Calculated properties

tetragonal CaCoN (P42/mmc), at 600 K / DFT (r2SCAN) / median group velocity of heat-carrying phonons along the direction of highest thermal conductivity: 3.4 km s⁻¹ / median phonon scattering time for heat-carrying modes in the direction of best heat conduction: 2.9 ps
rhombohedral Sr2Mg(BO3)2 (R-3m) / DFT (r2SCAN) / ab-plane effective electron mass: 0.71 mₑ / electron effective mass along the c axis: 0.35 mₑ
AgRhTe4 (P21/c), slab: large / RPBE (remark: +4.28 eV on another face) / OOH adsorption energy (RPBE): 3.94 eV
MnRhP2 (Pmc21) / DFT (r2SCAN) (remark: metallic, and in good metals electrons carry most of the heat) / ratio of bulk to shear moduli (K/G): 1.29 / longitudinal speed of sound: 5.84 km s⁻¹ / transverse speed of sound: 3.61 km s⁻¹ / average elastic wave velocity vm: 3.98 km s⁻¹ / TD: 499 K / κ_min: 1.3 W/(m·K)
InxGa1−xAs (x = 0.4375)/In0.0625Al0.375Ga0.5625As interface grown on In0.375Al0.625As(001) / HSE06 + spin-orbit coupling / conduction-band offset (second layer minus the first layer): 0.541 eV / valence-band offset (first layer minus the second layer): 0.114 eV / calculated energy gap of the first layer: 0.719 eV / calculated energy gap of the second layer: 1.37 eV
tetragonal SrAl4Sb2O12 (I4/m), at 300 K / DFT (r2SCAN) / third-order anharmonic force in classically sampled thermal configurations as a percent of the harmonic force: 11 / percentage contribution of four-phonon processes to the scattering of heat-carrying phonons: 9 / Wigner coherence term as a percentage of total κL: 10
orthorhombic BaMgZnAl2 (Imm2) / DFT (r2SCAN) / first-neighbor distance r(Zn–Al): 2.68 Å / first-neighbor distance r(Mg–Zn): 2.75 Å / shortest Al–Al distance: 2.77 Å / first-neighbor distance r(Ba–Zn): 3.50 Å
RbAuUTeSe2 (Cmcm) / r2SCAN+rVV10 / ΔE to next VB (same spin): 0.09 eV
tetragonal CoTaWO6 (P42nm) / r2SCAN+U / EFG Vzz (Co): -9.00 ×10²¹ V/m² / electric field gradient asymmetry η at the cobalt nucleus: 0.28 / absolute value of the nuclear quadrupole coupling constant of cobalt: 91.4 MHz / max. NQR freq. (Co): 19.4 MHz / EFG Vzz (Ta): 20.3 ×10²¹ V/m² / electric field gradient asymmetry η at the tantalum nucleus: 0.98
BaPdPtO6 (P312), at 300 K / DFT (r2SCAN) / median group velocity of heat-carrying phonons along the direction of highest thermal conductivity: 1.8 km s⁻¹ / median phonon scattering time for heat-carrying modes in the direction of best heat conduction: 8.1 ps
Ti2Se3 (Cc) / DFT (r2SCAN) / V/N: 20.3 Å³/atom
rhombohedral Be3HgZn3S7 (R3m) / hybrid DFT (HSE06) / calculated direct band gap: 2.467 eV
orthorhombic TiNb6Ga (Amm2) / r2SCAN+SOC / DOS near EF (about ±0.2 eV): 1.068 states/eV per atom
Sr2TmSbO6 (P21/c), at 300 K / DFT (r2SCAN) / cutoff frequency for 50% of the phonon heat transport: 59 1/cm / cutoff frequency for 90% of the phonon heat transport: 170 1/cm
monoclinic SrCaGe2Se4 (P2/m), -1.2% biaxial strain in the (001) plane / DD-r2SCANH / calculated direct band gap: 2.172 eV
cubic Sr2FeZnO6 (Fm-3m) / DFT (PBEsol) / DOS near EF (about ±0.2 eV): 0.453 states/eV per atom / spin polarisation in the vicinity of the Fermi level: -79.07 %
orthorhombic Ni6RuPt5 (Immm) / r2SCAN + spin-orbit coupling / magnetic anisotropy constant K: 6.34 MJ/m³ / magneto-crystalline anisotropy energy E_MCA: 0.88 meV per magnetic atom / μ₀H_K: 24 T / magnetic hardness parameter κ: 4.19 / theoretical limit of the magnetic energy product (BH)_max: 90 kJ/m³ / μ₀M_spin: 0.67 T
monoclinic CsRbSiSeS2 (C2/m) / r2SCAN+rVV10 / hull distance: 5 meV per atom / cohesive energy Ec: 3.83 eV/atom / crystal density: 3.35 g cm⁻³
rhombohedral HgZn5S4Te2 (R3) / DFT (r2SCAN) / harmonic mean of the directional hole effective masses: 0.334 mₑ
cubic Ba2ZrTiSe6 (Fm-3m) / r2SCAN+rVV10 / V/N: 27.1 Å³/atom
tetragonal Ag5Zn4 (I4/mmm) / DFT (r2SCAN) / silver 4d density of states at the Fermi energy per eV per silver atom: 0.035 / zinc 3d density of states at the Fermi energy per eV per zinc atom: 0.004
monoclinic Nb2O5 (C2) / DFT (r2SCAN) / hull distance: 354 meV per atom / cohesive energy Ec: 6.40 eV/atom / crystal density: 5.55 g cm⁻³ [experiment: Nb2O5 (phase not stated): cohesive energy 6.79 eV per atom, density 4.47 g/cm³ (theoretical (fully dense))]
monoclinic Sb3O4Cl (P2/c) / r2SCAN + spin-orbit coupling / r2SCAN gap with SOC: 3.18 eV
a-Sb0.45Ge0.25Te0.16Se0.14 / r2SCAN+rVV10 (remark: a learned potential made the glass) / isochoric specific heat capacity from harmonic phonons at 100 K: 0.184 J/(g K) / isochoric specific heat capacity from harmonic phonons at 150 K: 0.210 J/(g K) / isochoric specific heat capacity from harmonic phonons at 200 K: 0.222 J/(g K) / isochoric specific heat capacity from harmonic phonons at 250 K: 0.227 J/(g K) / isochoric specific heat capacity from harmonic phonons at 300 K: 0.231 J/(g K) / isochoric specific heat capacity from harmonic phonons at 400 K: 0.234 J/(g K)
monoclinic K4B2O5 (C2/c) / DFT (r2SCAN) / average QTAIM charge of K: 0.84 e / average QTAIM charge of B: 2.38 e / average QTAIM charge of O: -1.63 e
triclinic C12H17ClN4O (P-1) / r2SCAN+rVV10 / V/N: 8.8 Å³/atom
tetragonal CsSrP (P4/nmm) / r2SCAN+rVV10 / calculated min. direct gap: 1.75 eV
TaPdAu (Imm2) / DFT (r2SCAN) / bulk modulus B: 220 GPa
1L-phosphorene in contact with RhTe2 / r2SCAN+rVV10 / work per unit area to rigidly separate the interface: 0.335 J/m^2 / vertical separation dz at the interface: 3.41 Å / WF of the contact: 5.16 eV / E_vac(with sheet) − E_vac(without sheet): -0.103 eV
tetragonal CaMg2Si2 (I4/mmm) / DFT (r2SCAN) / absolute value of the nuclear quadrupole coupling constant of magnesium: 1.90 MHz / max. NQR freq. (Mg): 0.571 MHz / EFG Vzz (Si): 2.31 ×10²¹ V/m² / electric field gradient asymmetry η at the silicon nucleus: 0.00
PtSnO4 (I41md), (110) surface, ending in 2 O over PtSn, from the bulk band edges / hybrid DFT (HSE06) / conduction band minimum below the vacuum level: 5.43 eV
trigonal VBrCl (P3m1) / HSE06+D3(BJ) (remark: not the ground state) / bulk modulus B: 30 GPa